First-principles data

We ran DFT (PBEsol) on AgMn4O8 in R-3m and found that its cell volume (hexagonal axes) is 472.5 Å³ and its number of formula units Z is 3.